r²SCAN+rVV10 run on Np2Rb3Se6Zr (C2/m) finished: unit cell volume = 725.8 Å³, number of formula units Z = 2
r²SCAN+U run on BFeMnO4 (Pnma) finished: volume of the conventional unit cell = 267.4 Å³, number of atoms in the cell = 28